DFT results

DFT (r2SCAN) gives Sc4GaN5 in I4/m a volume per atom of 11.0 Å3/atom.
r2SCAN+rVV10 predicts that PaBiSe₄ in P2/m has a formation enthalpy of -1.05 eV per atom.